Computed values

At the r2SCAN level, NbFeMn2O6 (space group R3) shows a density of 5.32 g/cm³ and a cohesive energy of 5.71 eV/atom.
According to PBE, CsZnSbAs (space group P4/nmm) has a density of 5.07 g/cm³, an energy above competing phases of 45 meV/atom, a cohesive energy of 2.18 eV/atom and a states at Fermi level of 0.35 per eV per atom.